DFT results

[MACE-MPA-0 (machine-learned potential)] orthorhombic Ca2Al2Se5 (Ima2): volume of the conventional unit cell = 902.1 Å³, number of formula units Z = 4
[r2SCAN+rVV10] tetragonal Ag2CuSbO4 (P4122): volume of the conventional unit cell = 420.2 Å³, number of formula units Z = 4
[PET-OMAD-S (machine-learned potential)] Ta3W2C3Si2 (R3m): volume of the conventional unit cell (hexagonal axes, Z = 3) = 383.1 Å³
[PET-OMat-S (machine-learned potential)] orthorhombic Mo2RhNi (Pmmm): volume of the conventional unit cell (Z = 1) = 55.91 Å³
[r2SCAN meta-GGA] In2Se3 (Imm2): volume of the conventional unit cell (10 atoms) = 300.6 Å³
[r2SCAN meta-GGA] monoclinic Cu3TiTa3O11 (Cc): volume of the conventional unit cell = 827.3 Å³, number of formula units Z = 4
[r2SCAN meta-GGA] hexagonal Cd4Pd2GaAl (P-6m2): volume of the conventional unit cell = 147.3 Å³, number of formula units Z = 1
[r2SCANh] orthorhombic Bi16Mg7InO48 (Fmmm): volume of the conventional unit cell (288 atoms) = 3660 Å³
[HSE06 hybrid DFT] monoclinic Rb4HCl2Br (P2/m): volume of the conventional unit cell (Z = 1) = 293.8 Å³, volume per atom = 36.73 Å³
[MS1] tetragonal IrCoAl2 (P4/mmm): volume of the conventional unit cell = 49.62 Å³, number of formula units Z = 1, volume per atom = 12.40 Å³
[r2SCAN meta-GGA] rock-salt SnSe: volume of the conventional unit cell = 218.6 Å³, number of atoms in the cell = 8, volume per atom = 27.32 Å³
[r2SCAN+U+rVV10] orthorhombic SmTbMn2O6 (Pmn21): volume of the conventional unit cell = 230.2 Å³, number of atoms in the cell = 20
[r2SCAN meta-GGA] A15 Zr3Au (Pm-3n): volume of the conventional unit cell = 167.3 Å³, number of formula units Z = 2, volume per atom = 20.91 Å³
[B3LYP] defect chalcopyrite CdIn2Te4 (I-4): volume of the conventional unit cell = 547.7 Å³, number of atoms in the cell = 14
[DFT (PBEsol)] ScPdCuNi3 (R3m): volume of the conventional unit cell (hexagonal axes, Z = 3) = 226.9 Å³
[r2SCAN meta-GGA] orthorhombic NiInSn2 (Cmce): volume of the conventional unit cell (Z = 8) = 670.4 Å³
[r2SCAN meta-GGA] orthorhombic Fe5Si3 (Pbam): volume of the conventional unit cell = 179.8 Å³, number of atoms in the cell = 16
[RPBE] orthorhombic MoAg (Cmmm): volume of the conventional unit cell = 67.49 Å³, number of formula units Z = 2
[r2SCAN+rVV10] rhombohedral Ca4ZnSe5 (R3m): volume of the conventional unit cell (hexagonal axes, Z = 3) = 963.9 Å³
[HSE06 hybrid DFT] CaAu2Se2 (P-3m1): volume of the conventional unit cell (5 atoms) = 122.7 Å³
[r2SCAN meta-GGA] monoclinic VO2F (C2/m): volume of the conventional unit cell = 208.6 Å³, number of formula units Z = 4, volume per atom = 13.04 Å³
[r2SCAN meta-GGA] orthorhombic Sc3Se2S (Immm): volume of the conventional unit cell = 234.1 Å³, number of formula units Z = 2, volume per atom = 19.51 Å³
[r2SCAN meta-GGA] chalcopyrite CuInSe2: volume of the conventional unit cell (16 atoms) = 393.0 Å³
[PET-OMAD-S (machine-learned potential)] SiC (P-6m2): volume of the conventional unit cell = 17.80 Å³, number of formula units Z = 1